DFT results

crystal & symmetry & functional & remark & computed binding energy of the exciton that the optical gap counts [eV] \\
\hline
Sr2LuIn3O8 & Pmn21 & the Wannier-Mott model (on r2SCAN's masses and permittivity) & by the Wannier-Mott model & 0.23 \\